Simulation summary

| Compound | Space group | Functional | Volume of the unit cell [Å³] | Number of atoms in the cell | Volume per atom [Å³] |
|---|---|---|---|---|---|
| CoZn | Pm-3m, no. 221 | optPBE-vdW | 24.11 | 2 | 12.06 |
| Co2PdNi3 | P3m1 | PET-OMat-S (machine-learned potential) | 70.17 | 6 | 11.70 |